Calculated properties

According to r2SCAN meta-GGA, YFe8Si4 [I4/mmm] has a net magnetic moment of 19.01 μB/formula unit.